| crystal | space group | system | functional | remark | enthalpy of formation [eV/atom] | lab value |
|---|---|---|---|---|---|---|
| YBiO4 | P2_1/c | - | r²SCANh | - | -2.2 | - |
| PdHfF6 | Fm-3m | - | DFT (r2SCAN) | - | -3.0 | - |
| ZrTaAl | Imma | - | DFT (r2SCAN) | - | -0.3 | - |
| ZrRh6Zn | P4/mmm | - | DFT (r2SCAN) | - | -0.4 | - |
| GaAl2Sb3 | P3m1 | - | PET-OMat-S (machine-learned potential) | - | -0.1 | - |
| tin monosulfide (SnS) | P3m1 | - | r²SCAN+rVV10 | - | -0.5 | SnS (Pnma): formation enthalpy = -105 kJ/mol |
| β-sodium thioantimonate | - | - | r²SCAN+D4 | - | -1.0 | - |
| Ga4AsPSb2 | C2/m | 1 + 1 superlattice | DFT (r2SCAN) | doubtful: it includes the strain energy of another functional's geometry | 0.0 | - |
| Zr4VC4 | I4/m | - | WC | doubtful: it includes the strain energy of another functional's geometry | -0.7 | - |
| pyrite-type OsS2 | Pa-3 | - | hybrid DFT (HSE06) | - | -0.5 | formation enthalpy = -34.9 kcal/mol (298 K) |
| PtGe4S2Te3 | Cm | - | SevenNet-l3i5 (machine-learned potential) | - | -0.1 | - |
| Y2InAl | Amm2 | - | DFT-PBEsol | - | -0.5 | - |
| Ca11Bi2O11 | C2/m | - | rev-vdW-DF2 | - | -2.9 | - |
| MgY2Ag | Fm-3m | - | DFT-PBEsol | - | -0.2 | - |
| ZrCoPd2 | P6_3/mcm | - | DFT (r2SCAN) | - | -0.5 | - |
| BaNi2Si | Pmmn | - | SOGGA | - | -0.5 | - |
| Heusler Pd2TiSn | Fm-3m | - | BEEF-vdW, with its ensemble's spread | - | -0.6 | - |
| LiTa5O13 | Pmc2_1 | - | DFT (r2SCAN) | - | -3.0 | - |
| AgIn2 | P4/mmm | - | hybrid DFT (HSE06) | doubtful: it includes the strain energy of another functional's geometry | 0.0 | - |
| MoNi3 | Pm-3n | - | optB88-vdW | - | -0.1 | - |
| beta-TeO2 | Pbca | - | HSE06+D3 | - | -1.0 | formation enthalpy = -323 kJ/mol (orthorhombic) |
| Pt2AgAu | P4mm | - | DFT (r2SCAN) | - | 0.0 | - |
| CuBSSe | I212121 | - | DFT-PBEsol | - | -0.3 | - |
| Pt5Au | P4/mmm | - | PET-OMAD-S (machine-learned potential) | - | 0.0 | - |
| NbTa6W2 | Immm | - | MACE-MPA-0 (machine-learned potential) | - | -0.1 | - |
| K2Ca3F8 | C2/m | - | DFT (r2SCAN) | - | -3.8 | - |
| Tl2ZrI8 | C2/m | - | r²SCAN+rVV10 | - | -0.7 | - |
| NiZnC6N6 | Fm-3m | - | vdW-DF2 | doubtful: it includes the strain energy of another functional's geometry | 0.3 | - |
| Cu4TiTe4 | I-42m | - | GAM | - | -0.1 | - |
| HgInGaS4 | I-4 | - | DFT (r2SCAN) | - | -0.6 | - |
| Ag7Ga8RuTe4S12 | P1 | - | DFT (r2SCAN) | - | -0.5 | - |
| BaPd2InAl | P4/nmm | - | DFT (r2SCAN) | - | -0.7 | - |